According to r²SCAN, Mg8ZnAl2 (Immm) has an energy above hull (E_hull) of 45 meV atom⁻¹, a cohesion energy of 2.02 eV atom⁻¹, an electronic density of states at the Fermi level N(EF) of 0.34 per eV per atom, a band value of the electronic specific heat coefficient of 8.7 mJ/(mol K²) and a ρ of 2.29 g/cm^3.
At the r²SCAN level, In2RhS4 (Imma) shows an energy above hull (E_hull) of 45 meV atom⁻¹, a cohesion energy of 3.82 eV atom⁻¹, an electronic density of states at the Fermi level N(EF) of 0.29 per eV per atom, a band value of the electronic specific heat coefficient of 4.83 mJ/(mol K²) and a ρ of 5.13 g/cm^3.